At the DFT-r2SCAN level, Li2ZnW2O8 [P-1] shows a root-mean-square displacement of Li along one axis at 0 K of 0.086 Å, a root-mean-square displacement of Zn along one axis at 0 K of 0.045 Å, a root-mean-square displacement of W along one axis at 0 K of 0.028 Å and a root-mean-square displacement of O along one axis at 0 K of 0.055 Å.
At the DFT-r2SCAN level, Sc2Ba3O5F2 [I4/mmm] shows a root-mean-square displacement of Ba along one axis at 0 K of 0.037 Å, a root-mean-square displacement of Sc along one axis at 0 K of 0.039 Å, a root-mean-square displacement of O along one axis at 0 K of 0.061 Å and a root-mean-square displacement of F along one axis at 0 K of 0.075 Å.
According to DFT-r2SCAN, CrAl3Mg2S8 [R-3m] has a root-mean-square displacement of Mg along one axis at 0 K of 0.055 Å, a root-mean-square displacement of Al along one axis at 0 K of 0.052 Å, a root-mean-square displacement of Cr along one axis at 0 K of 0.042 Å and a root-mean-square displacement of S along one axis at 0 K of 0.049 Å.
At the DFT-r2SCAN level, CrSiAsO [Pmc21] shows a root-mean-square displacement of Cr along one axis at 0 K of 0.043 Å, a root-mean-square displacement of Si along one axis at 0 K of 0.052 Å, a root-mean-square displacement of As along one axis at 0 K of 0.040 Å and a root-mean-square displacement of O along one axis at 0 K of 0.057 Å.